DFT results

Q: What does GW (G₀W₀@PBE) give for MgCdSe2 in P3m1?
A: The calculated electronic band gap is 2.42 eV.

Task: estimate the HSE06 hybrid DFT result for BaHSeBr in P63mc.
Answer: calculated electronic band gap 4.29 eV

Q: What does HSE06 hybrid DFT give for K2UBrCl6 in P1?
A: The calculated electronic band gap is 1.83 eV.

Q: What does r2SCAN meta-GGA give for the lithium promethium terbium selenide Li3PmTb2Se6 in C2/m (remark: 4f levels left out)?
A: The calculated electronic band gap is 1.86 eV.